DFT results

KO3Br (space group R3m); PBEsol; softest optical mode frequency at q = 0 (negative if unstable): 99.36 1/cm